## MgCaBaSbAs [Cmc2₁, #36], (010) surface plane, outermost layer Ba, subsurface Sb, from the bulk band edges
r2SCAN+rVV10 results
surface electron affinity χ: 2.2 eV

## Sn6As2TeS3 [C2/m]
r2SCAN+rVV10 results
average Bader volume of Sn: 22.6 Å^3
average Bader volume of As: 26.7 Å^3
average Bader volume of Te: 35.6 Å^3
average Bader volume of S: 25.6 Å^3

## Ni₅Fe₂Si [Pbam, #55]
r²SCAN results
average Bader charge of Fe: 0.51 e
average Bader charge of Ni: -0.24 e
average Bader charge of Si: 0.20 e

## Pb₅GeSe₆ [C2/m, #12]
r2SCAN+rVV10 results
average Bader charge of Pb: 0.93 e
average Bader charge of Ge: 0.75 e
average Bader charge of Se: -0.90 e

## AuSrP [I4̄m2, #119]
r²SCAN results
frequency of the lowest Γ-point optical mode (negative values denote imaginary frequencies): 55.07 cm^-1

## LaB₂C [Pbam, #55]
r²SCAN results
average Bader charge of La: 1.50 e
average Bader charge of B: 0.47 e
average Bader charge of C: -2.45 e

## K2PbHfTe4 [P2/m]
HSE results
formation energy from the elements: -1.0 eV atom⁻¹

## V₂Sr₃O₈ [C2, #5], -0.8% isotropic strain within the (001) plane
HSE06+BSE results
lowest direct exciton binding energy: 1.879 eV
optical gap (lowest bright exciton): 3.898 eV
index of refraction at 589 nm (excitons included): 2.008